Computed values

[r2SCAN] Ti2NiN [Cmcm]: convex hull distance ΔE_hull = 81 meV atom⁻¹, E_coh per atom = 5.85 eV atom⁻¹, DOS at the Fermi level = 0.81 per eV per atom, unrenormalized Sommerfeld coefficient γ_0 = 7.64 mJ/(mol K²), density ρ = 6.04 g cm⁻³
[r2SCAN+rVV10] a-Si0.56Ge0.25Zn0.12Ti0.07O1.88 (remark: a learned potential made the glass): lattice vibrational entropy at room temperature = 2.03 k_B per atom, zero point energy E_ZP = 92.0 meV atom⁻¹
[r2SCAN] Ca2IrPdSn4 [Amm2]: convex hull distance ΔE_hull = 9 meV atom⁻¹, E_coh per atom = 4.20 eV atom⁻¹, DOS at the Fermi level = 0.37 per eV per atom, unrenormalized Sommerfeld coefficient γ_0 = 6.88 mJ/(mol K²), density ρ = 7.81 g cm⁻³, ΔE_f with SOC = -0.640 eV atom⁻¹
[r2SCAN] Cu–Mo metallic glass (50 at.% Cu and 50 at.% Mo) (remark: a learned potential made the glass; the alloy has partly unmixed; some cells are partly ordered): DOS at the Fermi level = 0.62 per eV per atom, bare linear-in-T coefficient of the electronic specific heat = 1.8 ×10⁻⁴ k_B/K per atom
[r2SCAN] La2CuZn [Fm-3m]: convex hull distance ΔE_hull = 43 meV atom⁻¹, E_coh per atom = 3.51 eV atom⁻¹, DOS at the Fermi level = 1.01 per eV per atom, unrenormalized Sommerfeld coefficient γ_0 = 9.56 mJ/(mol K²), density ρ = 6.63 g cm⁻³
[r2SCAN] KIn3Cr2O8(OH)6 [R-3m]: C_v(50 K) = 91 J/(mol K), C_v(100 K) = 195 J/(mol K), C_v(200 K) = 335 J/(mol K), C_v(298 K) = 421 J/(mol K), C_v(600 K) = 533 J/(mol K), C_v(1000 K) = 580 J/(mol K)
[r2SCAN] B2 LaZn: convex hull distance ΔE_hull = 0.0 meV atom⁻¹, E_coh per atom = 3.03 eV atom⁻¹, DOS at the Fermi level = 0.98 per eV per atom, unrenormalized Sommerfeld coefficient γ_0 = 4.64 mJ/(mol K²), density ρ = 6.42 g cm⁻³
[r2SCAN] Co10AlB3 [Fm-3m]: convex hull distance ΔE_hull = 65 meV atom⁻¹, E_coh per atom = 5.09 eV atom⁻¹, DOS at the Fermi level = 0.92 per eV per atom, unrenormalized Sommerfeld coefficient γ_0 = 30.5 mJ/(mol K²), density ρ = 7.79 g cm⁻³
[r2SCAN] tetragonal CsN3 [I4/mcm]: C_v(50 K) = 38.8 J/(mol K), C_v(100 K) = 56.8 J/(mol K), C_v(200 K) = 67.2 J/(mol K), C_v(298 K) = 73.2 J/(mol K), C_v(600 K) = 84.8 J/(mol K), C_v(1000 K) = 92.0 J/(mol K)
[r2SCAN] cubic Laves phase NbCr2: vibrational entropy at 50 K = 3.9 J/(mol K), vibrational entropy at 100 K = 19.8 J/(mol K), vibrational entropy at 200 K = 54.6 J/(mol K), vibrational entropy at 298 K = 80.4 J/(mol K), vibrational entropy at 600 K = 130.2 J/(mol K), vibrational entropy at 1000 K = 168.0 J/(mol K) [experimental value: standard entropy 83.7 J/(mol K) (cubic, 298 K)]
[PET-MAD, harmonic, on a structure that the potential relaxed and DFT didn't] Cu2Se3 [P2/m]: upper-to-lower edge frequency ratio of the lowest phonon band gap (machine-learning potential, 1 if no gap) = 1.06, zero-point energy from a machine-learned potential = 26.4 meV atom⁻¹, vibrational entropy at 298 K from a machine-learning potential = 191.0 J/(mol K)
[r2SCAN] FePt2 [C2/m]: convex hull distance ΔE_hull = 67 meV atom⁻¹, E_coh per atom = 5.59 eV atom⁻¹, DOS at the Fermi level = 0.71 per eV per atom, unrenormalized Sommerfeld coefficient γ_0 = 5.01 mJ/(mol K²), density ρ = 17.02 g cm⁻³, ΔE_f with SOC = -0.226 eV atom⁻¹
[r2SCAN+rVV10] NiBi3 [Pnma]: vibrational entropy at 50 K = 52.8 J/(mol K), vibrational entropy at 100 K = 104.8 J/(mol K), vibrational entropy at 200 K = 168.0 J/(mol K), vibrational entropy at 298 K = 206.4 J/(mol K), vibrational entropy at 600 K = 275.6 J/(mol K), vibrational entropy at 1000 K = 326.4 J/(mol K)
[r2SCAN] Sc3Fe8Al [R3m]: convex hull distance ΔE_hull = 33 meV atom⁻¹, E_coh per atom = 4.57 eV atom⁻¹, DOS at the Fermi level = 0.56 per eV per atom, unrenormalized Sommerfeld coefficient γ_0 = 15.7 mJ/(mol K²), density ρ = 5.94 g cm⁻³
[r2SCAN] RhSb [Pnma]: vibrational entropy at 50 K = 7.4 J/(mol K), vibrational entropy at 100 K = 25.6 J/(mol K), vibrational entropy at 200 K = 54.2 J/(mol K), vibrational entropy at 298 K = 73.0 J/(mol K), vibrational entropy at 600 K = 107.0 J/(mol K), vibrational entropy at 1000 K = 132.4 J/(mol K)
[PBEsol+DMFT] MoCoNi [P3m1]: γ = 18.069 mJ/(mol K²)
[r2SCAN+rVV10] LaPdTe [P-6m2]: convex hull distance ΔE_hull = 119 meV atom⁻¹, E_coh per atom = 5.02 eV atom⁻¹, DOS at the Fermi level = 0.85 per eV per atom, unrenormalized Sommerfeld coefficient γ_0 = 6.00 mJ/(mol K²), density ρ = 8.20 g cm⁻³, ΔE_f with SOC = -1.283 eV atom⁻¹
[r2SCAN] La2Rh3Ga5 [Ibam]: convex hull distance ΔE_hull = 0.0 meV atom⁻¹, E_coh per atom = 4.70 eV atom⁻¹, DOS at the Fermi level = 0.46 per eV per atom, unrenormalized Sommerfeld coefficient γ_0 = 10.8 mJ/(mol K²), density ρ = 8.21 g cm⁻³
[PBEsol+DMFT] Nb3Br8 [P-3m1]: γ = 35.56 mJ/(mol K²)
[r2SCAN] Ti6MoFe5 [Immm]: convex hull distance ΔE_hull = 52 meV atom⁻¹, E_coh per atom = 4.91 eV atom⁻¹, DOS at the Fermi level = 0.56 per eV per atom, unrenormalized Sommerfeld coefficient γ_0 = 15.8 mJ/(mol K²), density ρ = 6.71 g cm⁻³
[r2SCAN] Sr2ReO3N [Cmcm]: convex hull distance ΔE_hull = 0.0 meV atom⁻¹, E_coh per atom = 5.73 eV atom⁻¹, DOS at the Fermi level = 0.29 per eV per atom, unrenormalized Sommerfeld coefficient γ_0 = 4.76 mJ/(mol K²), density ρ = 7.25 g cm⁻³, ΔE_f with SOC = -2.228 eV atom⁻¹
[r2SCAN+U] CaLaFe2O6 [Pmn2_1]: convex hull distance ΔE_hull = 8 meV atom⁻¹, DOS at the Fermi level = 0.12 per eV per atom, unrenormalized Sommerfeld coefficient γ_0 = 2.9 mJ/(mol K²), density ρ = 5.58 g cm⁻³
[r2SCAN+rVV10] tetragonal BiOI [P4/nmm]: vibrational entropy at 50 K = 21.0 J/(mol K), vibrational entropy at 100 K = 49.2 J/(mol K), vibrational entropy at 200 K = 87.9 J/(mol K), vibrational entropy at 298 K = 114.3 J/(mol K), vibrational entropy at 600 K = 164.4 J/(mol K), vibrational entropy at 1000 K = 201.9 J/(mol K)
[r2SCAN] Zr11Ir4Zn9 [Cmmm]: convex hull distance ΔE_hull = 50 meV atom⁻¹, E_coh per atom = 4.88 eV atom⁻¹, DOS at the Fermi level = 0.48 per eV per atom, unrenormalized Sommerfeld coefficient γ_0 = 27.1 mJ/(mol K²), density ρ = 8.82 g cm⁻³, ΔE_f with SOC = -0.530 eV atom⁻¹
[PET-OMAD-S (machine-learned potential)] Ge3TiO8 [P2/m]: lowest zone-center optical phonon frequency (negative if imaginary) = 117.4 cm^-1, directionally averaged linear coefficient of thermal expansion (CTE) at room temperature = 6.596 ×10⁻⁶ K⁻¹, mean Gruneisen parameter ⟨γ⟩ (300 K) = 1.409, heat capacity C_p at room temperature = 215.8 J/(mol K), 298.15 K entropy = 184.8 J/(mol K)
[r2SCAN] CaAsP [Pm]: convex hull distance ΔE_hull = 83 meV atom⁻¹, E_coh per atom = 3.62 eV atom⁻¹, DOS at the Fermi level = 0.011 per eV per atom, unrenormalized Sommerfeld coefficient γ_0 = 0.09 mJ/(mol K²), density ρ = 3.71 g cm⁻³
[r2SCAN] Sc3Ni8Ag [R3m]: convex hull distance ΔE_hull = 0.0 meV atom⁻¹, E_coh per atom = 4.74 eV atom⁻¹, DOS at the Fermi level = 0.73 per eV per atom, unrenormalized Sommerfeld coefficient γ_0 = 20.8 mJ/(mol K²), density ρ = 7.49 g cm⁻³
[PBEsol+DMFT] CrAl [Pnma], (010) surface, 8.3 Å film: γ = 10.566 mJ/(mol K²)
[r2SCAN] ScPd2Zn [P4/mmm]: convex hull distance ΔE_hull = 25 meV atom⁻¹, E_coh per atom = 4.21 eV atom⁻¹, DOS at the Fermi level = 0.29 per eV per atom, unrenormalized Sommerfeld coefficient γ_0 = 2.72 mJ/(mol K²), density ρ = 8.47 g cm⁻³
[r2SCAN] MnPt5As [P4/mmm]: convex hull distance ΔE_hull = 0.0 meV atom⁻¹, E_coh per atom = 5.36 eV atom⁻¹, DOS at the Fermi level = 0.40 per eV per atom, unrenormalized Sommerfeld coefficient γ_0 = 6.65 mJ/(mol K²), density ρ = 16.59 g cm⁻³, ΔE_f with SOC = -0.397 eV atom⁻¹
[r2SCAN] ZrTi4Pd5 [P4/mmm]: convex hull distance ΔE_hull = 70 meV atom⁻¹, E_coh per atom = 5.03 eV atom⁻¹, DOS at the Fermi level = 0.81 per eV per atom, unrenormalized Sommerfeld coefficient γ_0 = 19.1 mJ/(mol K²), density ρ = 8.47 g cm⁻³
[r2SCAN, quasi-harmonic to first order, at constant pressure, with the electrons' part, if any] Mg2NbN3 [Cc]: heat capacity at constant pressure at room temperature (r2SCAN) = 111.0 J/(mol K)